[r2SCAN+SOC] monoclinic nickel diphosphide (space group No. 15) (remark: The undoped crystal's own electrons and holes change the coefficient by 10 μV/K or more up to 10¹⁹ per cm³ at 600 K and up to 10²⁰ at 900 K, and the second set's often at heavier doping and lower temperature too. Those values, of which some even have their sign reversed, hang on the gap, and on giving electrons and holes the same relaxation time. r2SCAN usually makes a gap too narrow): undoped conductivity over relaxation time (third, 300 K) = 0.00017 ×10¹⁸ per Ω m s, undoped conductivity over relaxation time (third, 600 K) = 0.055 ×10¹⁸ per Ω m s, undoped conductivity over relaxation time (third, 900 K) = 0.49 ×10¹⁸ per Ω m s